DFT results

r²SCAN predicts that Mg2VRh3 in P4/mmm has a λ_dip (reflectance) of 470 nm and a reflectivity at the dip wavelength of 53 %. r²SCAN gives Ta4NbMo5 in P4/mmm a λ_dip (reflectance) of 490 nm and a reflectivity at the dip wavelength of 49 %.